Calculated properties

- Zr5Cu3 (P4/mmm): MS-PBEl average DOS within approximately ±0.2 eV of the Fermi level 0.815 states/eV per atom
- triclinic ordered Ga0.5Al1.5O3 (No. 2), O_{i} center: HSE06 (remark: further charges may be stable) ZPL position for hole capture by a center of charge -1 3.23 eV, relaxation energy E_rel (hole capture, initial charge -1) 2.48 eV, average phonon energy for hole capture in charge state -1 55 meV, S (Huang–Rhys, lower bound) for h⁺ capture at q = -1 45.1, ΔE_b (classical, nonradiative hole capture, q = -1) 0.06 eV
- Ca2YMgO (P4/mmm): r2SCAN ρ × λ (worst axis) 41.0 ×10⁻¹⁶ Ω m²
- rhombohedral ScRbTe2 (No. 166): PBEsol (remark: without LO-TO splitting) highest-frequency Γ mode without LO–TO splitting 234 cm⁻¹
- tetragonal GaZr6Te (No. 139): r2SCAN shortest Zr–Ga distance 2.99 Å, shortest Zr–Te distance 2.99 Å, shortest Zr–Zr distance 3.00 Å
- Mg2Pd6Cu (P42/mnm): r2SCAN R(450 nm) 55 %, R(550 nm) 57 %, R(633 nm) 59 %, R(650 nm) 60 %
- hcp Er(10-11) on top of cubic CdF2(111): r2SCAN+rVV10 with HSE06 band edges (remark: this method failed a lab check: a barrier's change between two metals on one substrate; 4f levels left out) electron Schottky barrier 0.309 eV, hole Schottky barrier 4.92 eV
- Y2CuS2Te2O14 (P-1): SevenNet-l3i5 (machine-learned potential) E_form -1.81 eV per atom